Simulation summary

| Crystal | Symmetry | System | Functional | Remark | Result |
|---|---|---|---|---|---|
| Co₄Ir | I4/m, tetragonal | - | r²SCAN | - | theoretical bandgap energy 0.00 eV |
| F₆HgLiRb₂ | Fm3̄m, cubic | - | r²SCAN | - | ρ 5.39 g/cc; energy above the convex hull of competing phases 5 meV atom⁻¹; crystal binding energy relative to isolated atoms 3.25 eV atom⁻¹; DOS at EF 0.41 per eV per atom |
| K₂STeTl | P2₁/m, monoclinic | - | HSE | - | theoretical band gap with SOC 0.00 eV |
| NaYGe2Br8 | P-1 | - | r²SCAN+rVV10 | - | V/N 30.8 A^3/atom |
| Cs₂HgSe | Fm3̄m, cubic | - | GGA-PBEsol | - | theoretical bandgap energy 1.67 eV |
| As₄Be₂SiSn | I4̄, tetragonal | at 600 kelvin | r²SCAN | - | phonon frequency at 50% of cumulative κ_lat (grain size 100 nm) 74 cm-1; phonon frequency at 90% of cumulative κ_lat (grain size 100 nm) 154 cm-1 |
| FeNa₂O₄Sn | P2/m, monoclinic | - | r²SCAN+U | - | maximum local spin magnetic moment μ_spin within a sphere 3.49 μ_B |
| Al₃N₄Sc | P3m1, trigonal | - | HSE | - | theoretical Eg (direct) 4.64 eV; ρ 3.48 g/cc; energy above the convex hull of competing phases 130 meV atom⁻¹ |
| KRhCl6 | R-3 | - | SevenNet-0 (machine-learned potential) | doubtful: it relaxed to a cell whose proportions differ from the given one's by over 8%; without LO-TO splitting | highest phonon wavenumber at q = 0 (without LO–TO splitting) 322 cm-1 |
| AlInY₂ | Amm2, orthorhombic | - | r²SCAN | - | Fermi-level density of states 0.62 per eV per atom |
| NNi₆Pd₂ | Fm3̄m, cubic | - | r²SCAN | - | TC 273 K; mean-field estimate of the ordering temperature 371 K; TCW 270 K; magnon bandwidth 1060 meV |
| BHfInTi₂ | P4/mmm, tetragonal | - | r²SCAN | - | unscreened Drude plasma frequency ħω_p 1.53 eV; lowest-energy plasmon 16.31 eV; solar absorptance at zero transmittance 51 %; luminous transmittance T_lum for a 10 nm thin film 17 %; average interband contribution to Im(ε) in the 800–2500 nm range 16 |
| K2MgH3F | Immm | at 3 GPa | r²SCAN+D4 | - | lowest zone-centre optic mode frequency (negative when imaginary) 123.8 cm-1; average electronic part of the relative permittivity 2.675; n∞ (orientational average) 1.635 |
| NbRbS₄Sr | P2₁/m, monoclinic | - | r²SCAN+rVV10 | - | distance to the convex hull 0.0 meV atom⁻¹; crystal binding energy relative to isolated atoms 4.77 eV atom⁻¹; ρ 3.20 g/cc |
| O₂Se | P2₁2₁2₁, orthorhombic | - | r²SCAN | signs depend on the cell's orientation | second-order nonlinear coefficient d14 -5.26 pm/V |
| Ba₃Co electrode on HfO₂ | - | - | r²SCAN | a learned potential made the glass; this method failed a lab check: effective work function on HfO₂ | effective metal work function 3.285 eV |
| MnNi₄Zn₃ | R3̄m, rhombohedral | - | r²SCAN | - | elastic stiffness C11 297 GPa; elastic stiffness C12 114 GPa; elastic stiffness C13 82.2 GPa; elastic stiffness C33 328 GPa; elastic stiffness C44 58.3 GPa; elastic stiffness C14 -45.1 GPa |
| BaGe₂PtZn | I4̄m2, tetragonal | - | r²SCAN | - | average interband contribution to Im(ε) in the 800–2500 nm range 20 |
| RbZn2P3O10 | C2/c | - | r²SCAN | - | conduction-band effective mass at 9° from [101] 0.53 m_e; electron mass parallel to the b-axis 0.54 m_e; conduction-band effective mass at 9° from [101̄] 0.55 m_e |
| PbIn2S4 | Pnma | - | r²SCAN | - | √⟨u²⟩ per Cartesian component for Pb at 298 K 0.138 Å; √⟨u²⟩ per Cartesian component for In at 298 K 0.103 Å; √⟨u²⟩ per Cartesian component for S at 298 K 0.099 Å |
| ZrSiTe–monolayer α-In₂Se₃ (octahedral In down) interface | - | - | r²SCAN+rVV10 | - | rigid work of separation 0.256 J/m²; height of the monolayer above the substrate surface 3.51 Å; contact work function 4.92 eV; VL shift on addition of the two-dimensional layer -0.938 eV |
| SrAlInSnO6 | R3 | +2% biaxial strain in the (11-20) plane | r²SCAN | - | V/N 14.9 A^3/atom |
| CrB-type CoY | - | (010) face | RPBE | - | DFT-RPBE adsorption energy E_ads of H -0.52 eV; OH adsorption energy (RPBE) -1.74 eV; energy of adsorption of H minus that of OH using the Hammer–Hansen–Nørskov revised PBE (RPBE) functional 1.21 eV |
| LaRhZn₃ | P2₁/m, monoclinic | - | r²SCAN | - | average Bader volume of La 21.1 Å^3; average Bader volume of Rh 21.3 Å^3; average Bader volume of Zn 16.2 Å^3 |